First-principles data

compound  symmetry  theory  energy relative to the Imm2 order [meV/atom]
Al5P2AsSb2  Cm  HSE06 hybrid DFT  -10.07